amorphous SiO2/largely crystalline HfO2 carrying 10.9×10¹⁴ cations/cm² of Sr oxide as a layer by r2SCAN with HSE06's opening (remark: a learned potential made the glass; this method failed its lab check) → theoretical slab gap 4.367 eV
amorphous SiO2/largely crystalline HfO2 with an oxide layer of 75% P and 25% Dy by r2SCAN with HSE06's opening (remark: a learned potential made the glass; 4f levels left out) → theoretical slab gap 4.803 eV
amorphous SiO2/largely crystalline HfO2 with an oxide layer of Ta by r2SCAN with HSE06's opening (remark: a learned potential made the glass) → theoretical slab gap 4.666 eV